First-principles data

ThZn4 (No. 139) / DFT (PBE) / volume of the conventional unit cell (10 atoms): 189.2 Å³
TiTe2 (No. 186) / r2SCAN+D3(BJ)-ATM+SOC / unit cell volume (6 atoms): 167.1 Å³
ReMoO6 (No. 99) / PET-OMAD-S (machine-learned potential) / unit cell volume (Z = 1): 107.1 Å³ / volume per atom: 13.39 Å³
Co3InN (Pm-3m) / r2SCAN+rVV10 / cell volume V: 55.30 Å³ / number of formula units Z: 1 / volume per atom: 11.06 Å³